First-principles data

r2SCAN meta-GGA predicts that Sn4CoY2 (Amm2) has an abs(m_spin) on Co (SOC) of 0.45 μ_B.
r²SCAN+rVV10 gives Co2La5Te2 (Cmcm) an abs(m_spin) on Co (SOC) of 1.57 μ_B.
r²SCAN+U gives AmFe2CaO6 (P2_1) an abs(m_spin) on Fe (SOC) of 3.88 μ_B and an abs(m_spin) on Am (SOC) of 4.45 μ_B.
r²SCAN+U predicts that TlPuCl5 (C2/c) has an abs(m_spin) on Pu (SOC) of 3.66 μ_B.